Simulation summary

r2SCAN+U+rVV10 predicts that Mn(HSO<sub>4</sub>)<sub>2</sub>·H<sub>2</sub>O (P2<sub>1</sub>/c, monoclinic) has a single-crystal elastic constant C11 of 61.3 GPa, a single-crystal elastic constant C12 of 11.7 GPa, a single-crystal elastic constant C13 of 17.2 GPa, a single-crystal elastic constant C22 of 59.0 GPa, a single-crystal elastic constant C23 of 24.0 GPa and a single-crystal elastic constant C33 of 41.1 GPa. r2SCAN gives Ti3ZnN (Pm-3m) a single-crystal elastic constant C11 of 333 GPa, a single-crystal elastic constant C12 of 94.3 GPa and a single-crystal elastic constant C44 of 88.7 GPa. r2SCAN gives Pd<sub>3</sub>AgSe (Pa-3, cubic) a single-crystal elastic constant C11 of 147 GPa, a single-crystal elastic constant C12 of 114 GPa and a single-crystal elastic constant C44 of 28.3 GPa. r2SCAN+rVV10 gives Ca<sub>2</sub>BN (C2/m, monoclinic) a single-crystal elastic constant C11 of 57.1 GPa, a single-crystal elastic constant C12 of 16.2 GPa, a single-crystal elastic constant C13 of 23.5 GPa, a single-crystal elastic constant C22 of 98.0 GPa, a single-crystal elastic constant C23 of 15.0 GPa and a single-crystal elastic constant C33 of 178 GPa. r2SCAN predicts that MgRuGa<sub>2</sub> (P2<sub>1</sub>/c, monoclinic) has a single-crystal elastic constant C44 of 67.8 GPa, a single-crystal elastic constant C55 of 51.2 GPa, a single-crystal elastic constant C66 of 40.5 GPa, a single-crystal elastic constant C15 of 6.6 GPa, a single-crystal elastic constant C25 of 12.2 GPa and a single-crystal elastic constant C35 of 23.0 GPa. r2SCAN gives Ba<sub>2</sub>W<sub>2</sub>N<sub>5</sub> (C2/m, monoclinic) a single-crystal elastic constant C44 of 61.0 GPa, a single-crystal elastic constant C55 of 59.6 GPa, a single-crystal elastic constant C66 of 64.6 GPa, a single-crystal elastic constant C15 of -10.6 GPa, a single-crystal elastic constant C25 of 25.5 GPa and a single-crystal elastic constant C35 of -6.3 GPa. r2SCAN predicts that Mg<sub>7</sub>Rh<sub>2</sub>In<sub>2</sub> (Immm, orthorhombic) has a single-crystal elastic constant C11 of 95.8 GPa, a single-crystal elastic constant C12 of 54.8 GPa, a single-crystal elastic constant C13 of 41.2 GPa, a single-crystal elastic constant C22 of 91.8 GPa, a single-crystal elastic constant C23 of 56.8 GPa and a single-crystal elastic constant C33 of 65.3 GPa. r2SCAN gives SrIn<sub>6</sub> (P4/nbm, tetragonal) a single-crystal elastic constant C11 of 59.3 GPa, a single-crystal elastic constant C12 of 25.7 GPa, a single-crystal elastic constant C13 of 23.5 GPa, a single-crystal elastic constant C33 of 91.7 GPa, a single-crystal elastic constant C44 of 21.6 GPa and a single-crystal elastic constant C66 of 4.5 GPa. r2SCAN+U+rVV10 predicts that CoMnO<sub>4</sub> (C2/m, monoclinic) has a single-crystal elastic constant C46 of -48.0 GPa. r2SCAN and PBEsol+U predicts that tetragonal CoCu2SiS4 (I-42m) has a single-crystal elastic constant C11 of 121 GPa, a single-crystal elastic constant C12 of 76.3 GPa, a single-crystal elastic constant C13 of 70.5 GPa, a single-crystal elastic constant C33 of 121 GPa, a single-crystal elastic constant C44 of 49.9 GPa and a single-crystal elastic constant C66 of 55.6 GPa. r2SCAN gives HfTi<sub>2</sub>As (Cmcm, orthorhombic) a single-crystal elastic constant C11 of 214 GPa, a single-crystal elastic constant C12 of 76.5 GPa, a single-crystal elastic constant C13 of 116 GPa, a single-crystal elastic constant C22 of 284 GPa, a single-crystal elastic constant C23 of 78.3 GPa and a single-crystal elastic constant C33 of 216 GPa. r2SCAN gives SrMgAu<sub>2</sub>Ga<sub>2</sub> (P-3m1, trigonal) a single-crystal elastic constant C11 of 151 GPa, a single-crystal elastic constant C12 of 70.9 GPa, a single-crystal elastic constant C13 of 29.7 GPa, a single-crystal elastic constant C33 of 101 GPa, a single-crystal elastic constant C44 of 24.7 GPa and a single-crystal elastic constant C14 of 4.7 GPa.